Q: What does r2SCAN+SOC give for AuPdLaGe$_2$ (P4/nmm)?
A: The unit cell volume is 201.0 Å³, the number of atoms in the cell is 10 and the volume per atom is 20.10 Å³.

Task: estimate the MACE-MPA-0 (machine-learned potential) result for Hg (P6/mmm).
Answer: conventional cell volume (3 atoms) 90.21 Å³ and volume per atom 30.07 Å³

Task: estimate the r2SCAN result for dinickel boride (I4/mcm).
Answer: unit cell volume 102.3 Å³, number of atoms in the cell 12 and volume per atom 8.526 Å³

Q: What does r2SCAN give for Sc$_8$As$_3$Se$_4$ (C2/m)?
A: The volume of the unit cell is 635.4 Å³ and the number of formula units Z is 2.

Q: What does r2SCAN give for Be$_3$Zr$_2$LuB$_3$ (P$\bar{6}$m2)?
A: The conventional cell volume (9 atoms) is 109.5 Å³.

Q: What does MACE-MPA-0 (machine-learned potential) give for AlCuCr (I4mm) (remark: not the ground state; doubtful: it relaxed to a cell whose proportions differ from the given one's by over 8%)?
A: The unit cell volume (Z = 2) is 76.84 Å³.

Task: estimate the SevenNet-l3i5 (machine-learned potential) result for Mg2GeO4 (R-3).
Answer: cell volume V (hexagonal axes, Z = 18) 1740 Å³

Task: estimate the HSE06 result for Cd2Hg2ZnS5 (Cm).
Answer: unit cell volume (20 atoms) 488.9 Å³

Task: estimate the PBEsol result for Cu2ZnGeTe4 (C2).
Answer: volume of the unit cell 424.6 Å³, number of formula units Z 2 and volume per atom 26.54 Å³

Task: estimate the r2SCAN result for rock-salt vanadium carbide (Fm$\bar{3}$m).
Answer: volume of the conventional unit cell 71.40 Å³ and number of atoms in the cell 8

Q: What does PBEsol give for HgLi$_2$SiS$_2$Se$_2$ (C2)?
A: The unit cell volume (16 atoms) is 355.1 Å³.

Task: estimate the PBEsol result for LuHOSe (P2$_1$/m).
Answer: volume of the conventional unit cell 123.5 Å³ and number of atoms in the cell 8

Task: estimate the PBE result for Hf3Fe3PbGe2 (P-62m).
Answer: unit-cell volume (9 atoms) 149.0 Å³ and volume per atom 16.56 Å³

Task: estimate the PET-OMAD-S (machine-learned potential) result for Ta2Nb4As3Bi3 (Cm).
Answer: conventional cell volume (Z = 2) 475.1 Å³ and volume per atom 19.79 Å³

Q: What does PBEsol give for Zn$_8$Si (I4/mmm)?
A: The unit cell volume is 258.4 Å³ and the number of atoms in the cell is 18.

Q: What does GFN1-xTB (tight binding) give for ZnPb$_3$Se$_2$Te$_2$ (R3m)?
A: The cell volume (hexagonal axes, Z = 3) is 648.2 Å³ and the volume per atom is 27.01 Å³.